DFT results

| Compound | Space group | System | Theory | Remark | Result |
|---|---|---|---|---|---|
| F6Mn2Ra | P-31m | - | r2SCAN+U | - | effective density of valence states at 300 K 8.6e+20 per cm³; distance to the next valence band of its spin 0.08 eV |
| Ni3AgSn3 | Cm | - | MACE-MPA-0 (machine-learned potential) | - | lowest optical phonon at the zone centre (negative if imaginary) 65.41 cm⁻¹ |
| RbHSO4 | P21/c | - | HSE06 hybrid DFT | - | theoretical least direct gap 7.39 eV; theoretical band gap with spin-orbit coupling 7.39 eV |
| CrNiSi | Pnma | - | DFT (PBEsol) | - | volume 11.6 Å³/atom |
| AlF6LiSr | P-31c | ion: Mn2+, site: Sr | r2SCAN+U, scaled to measurement | - | energy of Mn²⁺'s emission from r2SCAN+U 2.44 eV |
| Al2Br8InTl | R-3 | - | r2SCAN+rVV10 | - | energy above hull 15 meV/atom; cohesive energy 3.18 eV/atom; density 4.24 g/cm³; formation energy with spin-orbit coupling -1.127 eV/atom |
| FeSi-type CrSi | - | - | r2SCAN meta-GGA | - | mean phonon frequency (Cr) 256 cm-1; mean phonon frequency (Si) 299 cm-1 |
| SnCl4·5H2O | C2/c | - | r2SCAN+rVV10 | - | field gradient Vzz (Sn) -2.61 ×10²¹ V/m²; field gradient's asymmetry (Sn) 0.29 |
| Cr2O5Ti | C2/c | - | r2SCAN+U | - | magnetic moment 0.00 μB/atom |
| As2BiTeY4 | P2/m | - | r2SCAN+rVV10 | - | nearest neighbours (Y–As) 2.89 Å; nearest neighbours (Y–Bi) 3.10 Å; nearest neighbours (Y–Te) 3.12 Å |
| OZn | R3m | - | r2SCAN shifted to the HSE06 gap | - | theoretical onset above band gap 0.01 eV; onset of direct absorption at 10 per μm 3.11 eV; direct absorption at 589 nm 0.00 per μm; efficiency of an ideal solar cell 0.5 μm thick by direct absorption 12.9 % |
| Ir(111) on Ta2C(01−11) (anti-CdI2 structure) | - | - | r2SCAN+rVV10 | this method failed its lab check | work of separation 4.96 J/m²; work of adhesion (at most twice the metal's surface energy) 4.96 J/m²; contact angle 45 degrees |
| B2 AlNi | - | Cu at infinite dilution | r2SCAN meta-GGA | it replaces Ni; with a chemical potential of -0.83 eV for the replaced atom | heat of solution from its element -0.07 eV |
| CaFS2Sn | P4/nmm | - | r2SCAN + SOC | The undoped crystal's own electrons and holes change the coefficient by 10 μV/K or more up to 10²¹ per cm³ at 300 K, up to 10²¹ at 600 K and up to 10²¹ at 900 K, and the second set's often at heavier doping and lower temperature too. Those values, of which some even have their sign reversed, hang on the overlap, and on giving electrons and holes the same relaxation time. r2SCAN can close a real gap | undoped conductivity over relaxation time (300 K) 360 ×10¹⁸ per Ω m s; undoped conductivity over relaxation time (600 K) 360 ×10¹⁸ per Ω m s; undoped conductivity over relaxation time (900 K) 350 ×10¹⁸ per Ω m s |
| Al2Ir2NiZnZr3 | Amm2 | - | DFT (PBEsol) | - | lowest optical phonon at the zone centre (negative if imaginary) 111.5 cm⁻¹; electrons' mean free path at 300 K 4.205 nm |
| Cu(111) on ThO2(111) (fluorite structure) | - | - | r2SCAN+rVV10 | this method failed a lab check: a work of adhesion's change between two substrates | work of separation 1.00 J/m²; work of adhesion (at most twice the metal's surface energy) 1.00 J/m²; contact angle 118 degrees |